## MgSbAs in Pna21
MS2 results
energy of mixing from MgSb2 and MgAs2 in the Pna21 structure: 10.59 meV/atom